Calculated properties

| crystal | symmetry | method | E_f [eV/atom] |
|---|---|---|---|
| GaAlPBi | Pmn21 | rev-vdW-DF2 | -0.11 |